Crystal, Symmetry, Functional, Result, experiment
LiAg2PdCl6, "P1, No. 1", r2SCAN, electron effective mass along an axis tilted 13 degrees from [10−1] 1.9 m_0; electron effective mass along an axis tilted 16 degrees from [1−11] 3.4 m_0; electron effective mass at 20° from the b axis 8.1 m_0, -
SiO2, C222, r2SCAN, electron mass parallel to the c-axis 0.57 m_0; electron effective mass along [100] 0.64 m_0; electron effective mass along b 0.71 m_0, "SiO2 (amorphous): electron mass 0.5 m_e (film, tunnelling effective mass, thermally grown thin oxide, Fowler-Nordheim tunnelling)"
LaHCl2, "R3m, No. 160", r2SCAN+rVV10, conduction-band effective mass parallel to the ab plane 3.3 m_0; electron mass parallel to the c-axis 48 m_0, -
Rb4La3USe8, R-3m, r2SCAN+rVV10, conduction-band effective mass parallel to the ab plane 0.67 m_0; electron mass parallel to the c-axis 0.77 m_0, -
dichloroquinacridone, "P-1, No. 2", r2SCAN+rVV10, electron effective mass at 3° from the b axis 1.4 m_0; effective mass of electrons at an angle of 4° to the crystallographic a axis 3.7 m_0; conduction-band effective mass normal to the (001) plane 25 m_0, -
GaTeI, Pmn21, r2SCAN+rVV10, electron effective mass along [100] 0.21 m_0; electron mass parallel to the c-axis 0.49 m_0; electron effective mass along b 0.68 m_0, -
Ge2As2Se5, "P-3m1, No. 164", r2SCAN+rVV10, conduction-band effective mass parallel to the ab plane 0.13 m_0; electron mass parallel to the c-axis 0.78 m_0, -
Cs3CeBi2S6, "C2/m, No. 12", r2SCAN+rVV10, effective mass of electrons at an angle of 6° to the crystallographic a axis 0.57 m_0; electron effective mass along b 0.70 m_0; electron effective mass at 6° from c* 4.8 m_0, -
C10H8Br2N2Zn, P-1, r2SCAN+rVV10, electron effective mass me* at 20° from c 3.3 m_0; electron effective mass at 12° from the b axis 4.8 m_0; me* (13° from a*) 14 m_0, -
Pb3Al2F12, "P21/c, No. 14", r2SCAN, effective mass of electrons at an angle of 4° to the crystallographic a axis 1.2 m_0; electron effective mass along b 1.5 m_0; electron effective mass at 4° from c* 1.7 m_0, -
KNaSnS2, C2/m, r2SCAN+rVV10, electron effective mass along b 0.28 m_0; electron effective mass me* at 14° from c 1.4 m_0; me* (14° from a*) 2.5 m_0, -
Na2NpO3, "C2/m, No. 12", r2SCAN, electron effective mass along [100] 11 m_0; electron effective mass along b 29 m_0, -